{"formula": "stibnite-type BiSbSe3", "xc": "r²SCAN and r²SCAN+rVV10", "optical permittivity ε_opt": 15.1, "lattice contribution to the static dielectric constant": 58.2, "real part of the refractive index": 3.89, "Δn": 0.888, "normal-incidence reflectance below the band gap": 0.349, "clamped-ion polarisability [Å³ per formula unit]": 27.6}
{"formula": "Hf3NiRhPdAl3", "sg": "P-6", "xc": "r2SCAN", "ratio of absorption cross-section to particle volume for a small sphere suspended in water at wavelengths of 400 to 700 nm [μm²/μm³]": 13, "ratio of absorption cross-section to particle volume for a small sphere suspended in water at wavelengths of 700 to 1350 nm [μm²/μm³]": 4.0}
{"formula": "Ni5Rh2Pt2", "sg": "C2/m", "xc": "r²SCAN + SOC", "Rh orbital magnetic moment (spin quantization axis along b) [Bohr magnetons]": 0.052, "Pt orbital magnetic moment (spin quantization axis along b) [Bohr magnetons]": 0.097, "orbital moment μ_L of Rh with magnetisation parallel to [302] [Bohr magnetons]": 0.032, "orbital moment μ_L of Pt with magnetisation parallel to [302] [Bohr magnetons]": 0.099}
{"formula": "melt-quenched amorphous Zr0.59Al0.24Hf0.17O1.487N0.262", "xc": "r2SCAN", "remark": "a learned potential made the glass", "total dielectric constant (electronic + ionic)": 20.452}
{"formula": "Nb5B6", "sg": "Cmmm", "case": "at 600 K", "xc": "r2SCAN", "third- to second-order force ratio F_3/F_2 in percent at classical thermal displacements": 15, "four-phonon share of heat-carrying phonon scattering in per cent": 7, "Wigner coherence term as a percentage of total κ_L": 1}
{"formula": "Na3Sn4S8", "sg": "P2/m", "xc": "r²SCAN+rVV10, from the Fermi surface", "mean plasma energy ħω_p [eV]": 1.58}
{"formula": "Ba3CaO4", "sg": "Amm2", "case": "electrons", "xc": "r²SCAN + SOC", "Seebeck coefficient α for a doping density of 1e+18/cm³ at 300 K [μV K⁻¹]": -469, "Seebeck coefficient α for a doping density of 1e+19/cm³ at 300 K [μV K⁻¹]": -275, "Seebeck coefficient α for a doping density of 1e+20/cm³ at 300 K [μV K⁻¹]": -112, "Seebeck coefficient α for a doping density of 1e+21/cm³ at 300 K [μV K⁻¹]": -49}
{"formula": "Sr2GaAlSe5", "sg": "Cmc21", "case": "at 300 K", "xc": "r²SCAN+rVV10", "intragranular κ_lat along the a axis (grain size 100 nm) [W/m·K]": 2.0, "κ_L along b in a single 100 nm grain [W/m·K]": 0.58, "lattice contribution to the thermal conductivity along c within one grain of size 100 nm [W/m·K]": 0.74}
{"formula": "Lu10Mo3Fe15CoAl", "sg": "R3m", "xc": "r2SCAN", "mass density [g/cm^3]": 10.03, "energy above the lowest-energy combination of other phases [meV per atom]": 34, "E_coh [eV per atom]": 4.68, "DOS at the Fermi level [per eV per atom]": 0.67}
{"formula": "KBe2(BO3)F2", "sg": "R32", "xc": "r2SCAN", "remark": "signs depend on the cell's orientation", "piezoelectric polarisation per unit strain, e11 [C/m2]": -0.02, "piezoelectric polarisation per unit strain, e14 [C/m2]": 0.03}
{"formula": "Nb2MnCo3", "sg": "R-3m", "xc": "r2SCAN", "electronic DOS at the Fermi energy [per eV per atom]": 0.94}
{"formula": "Zr5Ge3", "sg": "P63/mcm", "xc": "r2SCAN", "B_0 [GPa]": 129}
{"formula": "V3Cr5", "sg": "P4/mmm", "xc": "HSE06", "lowest zone-centre optic mode frequency (negative when imaginary) [cm⁻¹]": 31.48}
{"formula": "KInPo", "sg": "P21/m", "xc": "PBEsol", "unit cell dimension a [Å]": 4.515, "lattice parameter b [Å]": 5.386, "lattice parameter c [Å]": 9.714, "mass density [g/cm^3]": 5.244, "mean nearest-neighbor separation [Å]": 3.171, "β (conventional cell) [deg]": 103.4}
{"formula": "CaYIr4", "sg": "F-43m", "case": "+3% biaxial strain in the (001) plane, other dimensions held", "xc": "PET-OMat-S (machine-learned potential)", "lowest zone-centre optic mode frequency (negative when imaginary) [cm⁻¹]": 39.01}
{"formula": "PbF2", "sg": "Fm-3m", "xc": "LDA", "formation energy per atom [eV per atom]": -2.51, "observed": "formation enthalpy = -161.6 kcal/mol (β, 298 K)"}
{"formula": "Ba2Fe4CP3", "sg": "Amm2", "xc": "r2SCAN", "elastic modulus c11 [GPa]": 163, "elastic modulus c12 [GPa]": 26.8, "elastic modulus c13 [GPa]": 39.5, "elastic modulus c22 [GPa]": 147, "elastic modulus c23 [GPa]": 33.3, "elastic modulus c33 [GPa]": 112}
{"formula": "LaPt5Ga2", "sg": "Immm", "xc": "r2SCAN", "formation energy per atom [eV per atom]": -0.85}
{"formula": "MoTe2", "sg": "P-6m2", "xc": "r²SCAN+rVV10", "electron density-of-states effective mass [m_e]": 2.0, "effective DOS N_c (T = 300 K) [cm^-3]": 7.3e+19, "energy separation between the two lowest conduction bands [eV]": 0.08, "effective hole mass [m_e]": 1.9, "effective hole mass for density of states calculations [m_e]": 2.0, "effective density of states in the valence band at 300 K [cm^-3]": 7e+19}
{"formula": "ZnN2H4Te", "sg": "P21", "xc": "r²SCAN+rVV10 and r²SCAN", "position of the strongest infrared absorption band [cm⁻¹]": 3386, "integrated IR intensity (strongest peak) [km/mol]": 395, "total integrated IR intensity [km/mol]": 2654, "maximum polar-mode LO frequency ω_LO [cm⁻¹]": 3435}
{"formula": "low quartz (SiO2)", "case": "(Mg_Si + B_Si) complex", "xc": "HSE06", "E_b for B_Si′ + Mg_Si′ → (B_Si-Mg_Si)′′ (isolated defects minus complex) [eV]": 0.32}
{"formula": "C9H19NO7", "sg": "P1", "xc": "HSE06", "calculated bandgap [eV]": 6.56}
{"formula": "MgSc3Ru2", "sg": "P4/mmm", "xc": "HSE06", "remark": "without LO-TO splitting", "highest phonon wavenumber at q = 0 (without LO–TO splitting) [cm⁻¹]": 328}
{"formula": "Ba2Ca2BiSbS", "sg": "I4mm", "xc": "r²SCAN + SOC", "remark": "The undoped crystal's own electrons and holes change the coefficient by 10 μV/K or more up to 10¹⁸ per cm³ at 600 K and up to 10¹⁹ at 900 K, and the second set's often at heavier doping and lower temperature too. Those values hang on the gap, and on giving electrons and holes the same relaxation time. r2SCAN usually makes a gap too narrow. HSE06 gives these bands a gap of 0.56 eV", "intrinsic conductivity per unit relaxation time (σ/τ) at T = 300 K [×10¹⁸ per Ω m s]": 0.00037, "intrinsic conductivity per unit relaxation time (σ/τ) at T = 600 K [×10¹⁸ per Ω m s]": 0.060, "intrinsic conductivity per unit relaxation time (σ/τ) at T = 900 K [×10¹⁸ per Ω m s]": 0.40}